Calculated properties

| crystal | symmetry | functional | result |
|---|---|---|---|
| LaTaP2Cl2 | #166 | PET-OMat-S (machine-learned potential) | unit cell volume (hexagonal axes, Z = 3) 417.4 Å³ |
| BaSrTi2O6 (BST 50/50) | #225 | PBE+U | volume of the conventional unit cell 508.1 Å³; number of atoms in the cell 40; volume per atom 12.70 Å³ |
| WC-type niobium mononitride | - | PBE | unit cell volume 21.73 Å³; number of formula units Z 1 |
| Ba7SrMn4O12 | #6 | r2SCAN+U | volume of the conventional unit cell 418.1 Å³; number of formula units Z 1; volume per atom 17.42 Å³ |